Task: estimate the GFN1-xTB (tight binding) result for trigonal In6SbAs2P3 (P31m).
Answer: volume of the unit cell 337.3 Å³, number of atoms in the cell 12 and volume per atom 28.11 Å³

Q: What does PBE give for MgCu2-type Pt2Y?
A: The volume of the unit cell is 454.6 Å³, the number of atoms in the cell is 24 and the volume per atom is 18.94 Å³.